Calculated properties

Compound	Symmetry	Case	Method	Remark	Result
Cd2 Hg1 S3	Cmc2₁, #36	cadmium vacancy (V_Cd)	r²SCAN+rVV10 with HSE06 band edges	-	(0/-2) charge transition level above the VBM 0.79 eV; (0/-2) charge transition level below the CBM 0.82 eV
beta-Ga₂O₃	-	conduction-band electrons	HSE06 + spin-orbit coupling	-	S (300 K, doping 1e+18 cm⁻³) -328 μV/K; S (300 K, doping 1e+19 cm⁻³) -147 μV/K; S (300 K, doping 1e+20 cm⁻³) -39 μV/K
Ca3Mg2Au4	C2/m	-	DFT-r2SCAN	-	absorptive part of the interband relative permittivity at 3 eV 5.0; absorptive part of the interband relative permittivity at 5 eV 4.5
Al3 Hf2 Mo1	R3̄m, #166	-	DFT-r2SCAN	-	G 100 GPa; modulus of elasticity 245 GPa; Poisson's ratio (μ) 0.22; calculated density 8.47 g/cc; bulk modulus of elasticity 147 GPa; Ranganathan–Ostoja-Starzewski anisotropy index 0.13
C4 Mo2 Nb1 Ta1	Pmm2, #25	-	vdW-DF3-opt1	-	volume 10.7 Å³/atom
C₆H₄CsNO₃	P2₁/c, #14	carbon vacancy (V_C), site 4e at 0.49 0.0 0.66, in equilibrium with the phases into which the crystal would decompose	r²SCAN+rVV10 with HSE06 band edges	further charges may be stable	midgap formation energy 0.46 eV
Ag1 Cr2 O8 Sc1	I4̄m2, #119	at 7.5 GPa	DFT-r2SCAN	-	volume 11.6 Å³/atom
Co3Pd2CuSe8	R3m	Bi substituting for Pd (4-fold site), 1 in 4	DFT-r2SCAN	-	ΔE_sub 1.49 eV